Computed values

- La3Ag4Sn2Ge2 [Immm]: DFT-r2SCAN ρ × λ (worst axis) 66.1 ×10⁻¹⁶ Ω m²
- Ca2Co2Ge2C [C2/m]: DFT-r2SCAN ρ × λ (worst axis) 55.5 ×10⁻¹⁶ Ω m²
- Sr6IrCu [C2/m]: r²SCAN+rVV10 ρ × λ (worst axis) 37.7 ×10⁻¹⁶ Ω m²
- ScPt2In7 [I4/mmm]: DFT-r2SCAN ρ × λ (worst axis) 28.9 ×10⁻¹⁶ Ω m²
- LaNi5As2 [Immm]: DFT-r2SCAN ρ × λ (worst axis) 16.1 ×10⁻¹⁶ Ω m², current spin polarization 41 %
- MgFeRh4Al2 [P4/mmm]: DFT-r2SCAN ρ × λ (worst axis) 28.3 ×10⁻¹⁶ Ω m², current spin polarization 41 %
- CaIn8 [I4/mmm]: DFT-r2SCAN ρ × λ (worst axis) 14.3 ×10⁻¹⁶ Ω m²
- Ba2PdGa3Ge4 [P-4m2]: DFT-r2SCAN ρ × λ (worst axis) 124 ×10⁻¹⁶ Ω m²